First-principles data

When Cu3F4K2O12P4 (space group P2_1/c) is calculated with DFT (r2SCAN), the molar heat capacity at constant volume at 50 K is 100 J/(mol K), the molar heat capacity at constant volume at 100 K is 215 J/(mol K), the molar heat capacity at constant volume at 200 K is 352 J/(mol K), the molar heat capacity at constant volume at 298 K is 435 J/(mol K), the molar heat capacity at constant volume at 600 K is 550 J/(mol K) and the molar heat capacity at constant volume at 1000 K is 592 J/(mol K).